First-principles data

| Formula | Space group | Theory | Cell volume [Å³] | Number of atoms in the cell | Volume per atom [Å³] |
|---|---|---|---|---|---|
| Ag2Te | P21/c | DFT-PBE | 312.7 | 12 | 26.06 |